Calculated properties

crystal & space group & system & functional & remark & result \\
\hline
monoclinic potassium palladium copper chloride K2PdCu2Cl8 & C2/m & - & r2SCANh & - & net magnetic moment μ 0.15 μ_B/atom \\
orthorhombic calcium bismuth oxide Ca4Bi6O13 & Amm2 & external pressure of 20 GPa & HSE06 & - & lowest Γ-point phonon frequency excluding acoustic modes (imaginary reported as negative) 60.64 1/cm \\
Bi(0001) in contact with ZnO(11−20) (wurtzite structure) & - & - & r2SCAN+rVV10 with HSE06 band edges & - & Schottky barrier height for electrons 0.20 eV \\
meyerhofferite (CaB3O3(OH)5·H2O) & - & (010) surface, terminated by H (out of O2H) over H, 2 O (out of O2H) and H & r2SCAN+rVV10 & - & γ_surf 0.33 J/m² \\
K2Li2SeS & P4mm & - & r2SCAN & - & electron effective mass in the ab plane 0.37 mₑ; me* along c 0.30 mₑ \\
CuInS2(103) with an AgGaS2(103) overlayer, fit 2 & - & - & r2SCAN+rVV10 with dielectric-dependent hybrid r2SCAN band edges & not checked against measurements & VBO (AgGaS2 relative to CuInS2) -0.79 eV; CBO (AgGaS2 relative to CuInS2) 0.71 eV \\
rhombohedral Fe-Ir-Al compound FeIr2Al4 & R-3m & - & r2SCAN & - & mass per unit volume 8.89 g/cm3 \\
Hg2MnTi2S6 & C2/m & - & r2SCAN+rVV10 & - & formation energy -0.99 eV/atom \\
triclinic Na2CoU2(C2O4)6·4H2O & P-1 & - & r2SCAN+U & - & unsigned quadrupole coupling constant (QCC) of Co 108 MHz; highest zero-field quadrupole resonance frequency of the Co nuclei 20.9 MHz \\
Gd2Fe12P7 & Pm & - & r2SCAN & - & μ0M 0.40 T; spin polarisation at the Fermi level 18 % \\
monoclinic zinc oxysulfate (Zn3O(SO4)2) & P2_1/m & - & r2SCAN & has imaginary modes & largest imaginary phonon frequency -39 1/cm; maximum phonon frequency 1301 1/cm; highest LO phonon frequency at Γ 1301 1/cm \\
LaIr2Si2N & I4/mmm & - & r2SCAN & - & N(EF) 0.32 per eV per atom \\